First-principles data

compound	space group	theory	remark	net magnetic moment [μB/formula unit]
α-lithium ferrophosphate	-	PBE+D2	not the ground state	4.00
LiGe2N3	Cmc21	r2SCAN	-	0.00
Ba3Ir2O9	R3m	r2SCAN	the magnetic order is undecided	0.00
Sc3ZnO	Pm-3m	r2SCAN	-	0.00